Simulation summary

With r2SCAN meta-GGA, we obtain for V3NiRu4 [I4/mmm] an energy above hull of 30 meV/atom, a cohesive energy of 5.74 eV/atom, a states at Fermi level of 0.69 per eV per atom, an unenhanced Sommerfeld coefficient of 13.04 mJ/(mol K²) and a density of 9.79 g/cm³.

Calculations on LaPtZn [Pnma, orthorhombic] with r2SCAN meta-GGA yield an energy above hull of 0.0 meV/atom, a cohesive energy of 4.67 eV/atom, a states at Fermi level of 0.67 per eV per atom, an unenhanced Sommerfeld coefficient of 4.71 mJ/(mol K²), a density of 10.31 g/cm³ and a formation energy with spin-orbit coupling of -0.956 eV/atom.

With r2SCAN meta-GGA, we obtain for Sc6Sb3AsSe2 [C2/m] an energy above hull of 25 meV/atom, a cohesive energy of 4.75 eV/atom, a states at Fermi level of 0.36 per eV per atom, an unenhanced Sommerfeld coefficient of 10.1 mJ/(mol K²), a density of 5.25 g/cm³ and a formation energy with spin-orbit coupling of -1.436 eV/atom.

With r2SCAN meta-GGA, we obtain for Ni2AlSi [P21, monoclinic] an energy above hull of 12 meV/atom, a cohesive energy of 4.96 eV/atom, a states at Fermi level of 0.36 per eV per atom, an unenhanced Sommerfeld coefficient of 3.36 mJ/(mol K²) and a density of 6.25 g/cm³.

Calculations on YScMg2Ag4 [R-3m, rhombohedral] with r2SCAN meta-GGA yield an energy above hull of 4 meV/atom, a cohesive energy of 3.16 eV/atom, a states at Fermi level of 0.63 per eV per atom, an unenhanced Sommerfeld coefficient of 12.00 mJ/(mol K²) and a density of 6.37 g/cm³.

With r2SCAN meta-GGA, we obtain for SrNiCuSi2 [I-4m2, tetragonal] an energy above hull of 57 meV/atom, a cohesive energy of 4.38 eV/atom, a states at Fermi level of 0.52 per eV per atom, an unenhanced Sommerfeld coefficient of 6.15 mJ/(mol K²) and a density of 5.26 g/cm³.

Calculations on Sc2Ni17 [R-3m, rhombohedral] with r2SCAN meta-GGA yield an energy above hull of 35 meV/atom, a cohesive energy of 4.72 eV/atom, a states at Fermi level of 1.09 per eV per atom, an unenhanced Sommerfeld coefficient of 48.6 mJ/(mol K²) and a density of 8.07 g/cm³.

Calculations on BaCaAu2 [P4/mmm, tetragonal] with r2SCAN meta-GGA yield an energy above hull of 45 meV/atom, a cohesive energy of 3.52 eV/atom, a states at Fermi level of 0.65 per eV per atom, an unenhanced Sommerfeld coefficient of 6.12 mJ/(mol K²), a density of 8.65 g/cm³ and a formation energy with spin-orbit coupling of -0.772 eV/atom.

Calculations on Zr4PdPt [Cmmm, orthorhombic] with r2SCAN meta-GGA yield an energy above hull of 15 meV/atom, a cohesive energy of 6.07 eV/atom, a states at Fermi level of 0.49 per eV per atom, an unenhanced Sommerfeld coefficient of 6.96 mJ/(mol K²), a density of 9.24 g/cm³ and a formation energy with spin-orbit coupling of -0.637 eV/atom.

Calculations on Mg3Ni9C2P [P-3m1, trigonal] with r2SCAN meta-GGA yield an energy above hull of 68 meV/atom, a cohesive energy of 4.58 eV/atom, a states at Fermi level of 0.43 per eV per atom, an unenhanced Sommerfeld coefficient of 15.2 mJ/(mol K²) and a density of 6.15 g/cm³.

With r²SCAN+rVV10, we obtain for NiSe [P-3m1, trigonal] an energy above hull of 87 meV/atom, a cohesive energy of 4.08 eV/atom, a states at Fermi level of 0.85 per eV per atom, an unenhanced Sommerfeld coefficient of 4.00 mJ/(mol K²) and a density of 6.20 g/cm³. When NiSe (phase not stated) is measured, the cohesive energy is 728 kJ/mol (heats of formation) and the density is 7.2 g/cm³ (300 K).

Calculations on Hf2CoGa3 [Cm, monoclinic] with r2SCAN meta-GGA yield an energy above hull of 59 meV/atom, a cohesive energy of 4.80 eV/atom, a states at Fermi level of 0.43 per eV per atom, an unenhanced Sommerfeld coefficient of 6.00 mJ/(mol K²), a density of 10.71 g/cm³ and a formation energy with spin-orbit coupling of -0.469 eV/atom.

With r2SCAN meta-GGA, we obtain for Ni5Si [Cmmm, orthorhombic] an energy above hull of 28 meV/atom, a cohesive energy of 4.92 eV/atom, a states at Fermi level of 0.82 per eV per atom, an unenhanced Sommerfeld coefficient of 11.58 mJ/(mol K²) and a density of 8.51 g/cm³.

With r2SCAN meta-GGA, we obtain for La2Au3Sb [Fmmm, orthorhombic] an energy above hull of 36 meV/atom, a cohesive energy of 4.44 eV/atom, a states at Fermi level of 0.37 per eV per atom, an unenhanced Sommerfeld coefficient of 5.22 mJ/(mol K²), a density of 10.79 g/cm³ and a formation energy with spin-orbit coupling of -1.006 eV/atom.

With r2SCAN meta-GGA, we obtain for Sc5ZnIn4 [P4/mmm] an energy above hull of 11 meV/atom, a cohesive energy of 3.64 eV/atom, a states at Fermi level of 0.50 per eV per atom, an unenhanced Sommerfeld coefficient of 11.8 mJ/(mol K²) and a density of 5.77 g/cm³.

With r2SCAN meta-GGA, we obtain for Nb6PdSn [Cmmm, orthorhombic] an energy above hull of 69 meV/atom, a cohesive energy of 5.88 eV/atom, a states at Fermi level of 0.87 per eV per atom, an unenhanced Sommerfeld coefficient of 16.40 mJ/(mol K²), a density of 9.08 g/cm³ and a formation energy with spin-orbit coupling of -0.140 eV/atom.

Calculations on Ti2RhGa3 [P63/mmc, hexagonal] with r2SCAN meta-GGA yield an energy above hull of 27 meV/atom, a cohesive energy of 4.52 eV/atom, a states at Fermi level of 0.46 per eV per atom, an unenhanced Sommerfeld coefficient of 6.48 mJ/(mol K²) and a density of 7.36 g/cm³.

Calculations on Sr2GdCu2RuO8 [P4/mmm, tetragonal] with r2SCAN meta-GGA yield an energy above hull of 22 meV/atom, a cohesive energy of 5.29 eV/atom, a states at Fermi level of 0.02 per eV per atom, an unenhanced Sommerfeld coefficient of 0.7 mJ/(mol K²) and a density of 6.71 g/cm³.

Calculations on Cu4TeS3 [Pmn21] with r2SCAN meta-GGA yield an energy above hull of 36 meV/atom, a cohesive energy of 3.54 eV/atom, a states at Fermi level of 0.69 per eV per atom, an unenhanced Sommerfeld coefficient of 12.96 mJ/(mol K²), a density of 5.26 g/cm³ and a formation energy with spin-orbit coupling of -0.210 eV/atom.

Calculations on La4Cu5As8 [Amm2, orthorhombic] with r2SCAN meta-GGA yield an energy above hull of 10 meV/atom, a cohesive energy of 4.35 eV/atom, a states at Fermi level of 0.15 per eV per atom, an unenhanced Sommerfeld coefficient of 5.9 mJ/(mol K²) and a density of 7.15 g/cm³.

Calculations on Ir2SnSb [Pmc21, orthorhombic] with r2SCAN meta-GGA yield an energy above hull of 21 meV/atom, a cohesive energy of 5.28 eV/atom, a states at Fermi level of 0.23 per eV per atom, an unenhanced Sommerfeld coefficient of 2.16 mJ/(mol K²), a density of 13.62 g/cm³ and a formation energy with spin-orbit coupling of -0.235 eV/atom.

With r2SCAN meta-GGA, we obtain for BaCaPd2In2 [P-3m1, trigonal] an energy above hull of 49 meV/atom, a cohesive energy of 3.53 eV/atom, a states at Fermi level of 0.64 per eV per atom, an unenhanced Sommerfeld coefficient of 9.12 mJ/(mol K²) and a density of 6.47 g/cm³.

Calculations on Ti5Ni4Ru [P4/mmm, tetragonal] with r2SCAN meta-GGA yield an energy above hull of 64 meV/atom, a cohesive energy of 5.26 eV/atom, a states at Fermi level of 1.08 per eV per atom, an unenhanced Sommerfeld coefficient of 25.6 mJ/(mol K²) and a density of 7.04 g/cm³.

With r2SCAN meta-GGA, we obtain for ScHfN2 [R-3m, rhombohedral] an energy above hull of 0.0 meV/atom, a cohesive energy of 7.10 eV/atom, a states at Fermi level of 0.22 per eV per atom, an unenhanced Sommerfeld coefficient of 2.08 mJ/(mol K²), a density of 9.10 g/cm³ and a formation energy with spin-orbit coupling of -2.108 eV/atom.